DFT results

Crystal  Space group  System  Method  Remark  Result  experiment
Sn<sub>3</sub>GaPt<sub>12</sub>  P4/mmm  -  DFT (r2SCAN)  -  ε″ (interband, 3 eV) 18; ε″ (interband, 5 eV) 8.3  -
a-Lu<sub>2</sub>O<sub>3</sub> in contact with InP  -  -  r²SCAN with hybrid band edges  a learned potential made the glass; this method failed its lab check  CBO (Lu<sub>2</sub>O<sub>3</sub> relative to InP) 2.25 eV; VBO (barrier for holes) 1.915 eV  -
Mg5SSe4  Immm  at 2 GPa  hybrid DFT (HSE06)  -  computed direct band gap 2.774 eV  -
beta-cadmium tellurite  Pnma  -  BLYP  -  formation enthalpy -1.08 eV atom⁻¹  CdTeO3 (amorphous): formation enthalpy = -618 kJ/mol
cubic CaO(100) deposited on hexagonal GaN(11-20)  -  -  r²SCAN+rVV10  this method missed its lab check  VBO (CaO − GaN) -0.49 eV; CBO (CaO − GaN) 1.34 eV  the interface of GaN with CaO: valence band offset = 1 eV (GaN's edge is the higher, film, XPS), conduction band offset = 2.5 eV (CaO's edge is the higher, film, XPS)
Zn<sub>4</sub>Cu<sub>8</sub>La  I4/mmm  -  DFT (r2SCAN)  -  L* value 85; CIE a* 5; color parameter b* 7; metric chroma C*<sub>ab</sub> 9  -
ReAg<sub>2</sub>CsBr<sub>8</sub>  P-1  -  r²SCAN+rVV10  -  site-resolved magnetic moment (Re) 1.81 Bohr magnetons  -
HgNa<sub>2</sub>Cl<sub>2</sub>Br<sub>2</sub>  C2  -  DFT (r2SCAN)  -  lowest optical phonon frequency at Γ (imaginary shown as negative) -35.91 1/cm  -